Calculated properties

wolframite NiWO4, structure relaxed with r2SCAN+D4 by HSE06 (remark: on the structure from r²SCAN+D4, of the electrons alone, at long wavelengths) => refractive index (RI) 2.24, birefringence 0.125
rock-salt NaCl [Fm-3m] by r2SCAN (remark: of the electrons alone, at long wavelengths) => refractive index (RI) 1.55, birefringence 0.000 [measured: refractive index = 1.54 (rock salt, at 2000 nm)]